First-principles data

Within DFT (r2SCAN), YNiB2 [No. 62] is found to have a magnetic moment of 0.00 μB per formula unit. Y15Bi16MoO48 [R3] was studied in DFT (r2SCAN) (remark: the magnetic order is undecided), where its net magnetic moment equals 3.00 μB/formula unit. Within DFT (r2SCAN), GdPt2BeSi [No. 107] is found to have a magnetic moment of 0.00 μB/formula unit. Re2Al [No. 139] was studied in DFT (PBEsol), where its total magnetic moment equals 0.00 μB/formula unit. Within r2SCAN+rVV10, Ag3VTe4 [No. 215] is found to have a total spin moment per formula unit of 0.00 μB. Within DFT (r2SCAN), Sc6HfTa2C6N3 [No. 12] is found to have a total magnetic moment per formula unit of 0.00 Bohr magnetons. GeAs (germanium arsenide) [No. 160] was studied in DFT (r2SCAN), where its magnetic moment equals 0.00 μB per formula unit. La2Pd6B [No. 123] was studied in DFT (r2SCAN), where its M_tot equals 0.00 μB per formula unit. HgMnF6 [No. 148] was studied in DFT (PBE), where its net magnetic moment equals 3.00 μB per formula unit. Pt3AgSn6 [No. 164] was studied in DFT (r2SCAN), where its net moment equals 0.00 μB/formula unit. Within DFT (r2SCAN), HoTi3Sn [No. 147] (remark: 4f moments left out; the magnetic order is undecided) is found to have a M_tot of 0.52 μB per formula unit. Fe2Ni9Sn [P4/mmm] was studied in PBEsol+SOC, where its total spin moment per formula unit equals 9.93 μB. Rb2U2HfTe6 [No. 12] was studied in r2SCAN+rVV10, where its total spin moment equals 6.00 μB/formula unit. Within DFT (r2SCAN), LiPSe2 [No. 6] is found to have a magnetic moment of 0.00 μB per formula unit. wurtzite-derived orthorhombic zinc tin nitride [No. 33] was studied in DFT (r2SCAN), where its magnetic moment equals 0.00 μB per formula unit. Y3Pd4 [No. 148] was studied in DFT (r2SCAN), where its total magnetic moment per formula unit equals 0.00 Bohr magnetons. Ti24S25 [No. 5] was studied in DFT (r2SCAN) (remark: the magnetic order is undecided), where its net moment per formula unit equals 2.12 μB. TiCrRuSi [No. 216] was studied in DFT (r2SCAN), where its total magnetic moment equals 2.0 μB per formula unit. GdGaO3 [R3c] was studied in TASK (remark: another spin order may be lower), where its total magnetic moment equals 7.0 μB/formula unit. LaMnSiF [P4/nmm] was studied in DFT (r2SCAN), where its total spin moment per formula unit equals 0.00 μB. Within DFT (r2SCAN), TlTaO3 [No. 160] is found to have a total magnetic moment of 0.00 μB per formula unit. Within DFT (r2SCAN), YAlCO [No. 166] is found to have a net moment per formula unit of 0.00 μB. Tl2Cu2HfTe4 [No. 132] was studied in r2SCAN+rVV10, where its total magnetic moment equals 0.00 μB/formula unit. Within DFT (r2SCAN), HfFeZn11 [No. 12] is found to have a total magnetic moment of 0.00 μB/formula unit.